Computed values

- Rb₃SbTe₄ (space group I-43m): MACE-MPA-0 (machine-learned potential) (remark: without LO-TO splitting) highest phonon wavenumber at q = 0 (without LO–TO splitting) 179 cm-1